{"compound": "orthorhombic FeBi3O6", "space_group": "Cmc21", "method": "r2SCAN+U", "net magnetization [μB/atom]": 0.00}
{"compound": "Ti6Sn2N", "space_group": "P-3m1", "method": "r2SCAN", "nearest-neighbour Ti–N distance [angstrom]": 2.07, "nearest-neighbour Ti–Sn distance [angstrom]": 2.96}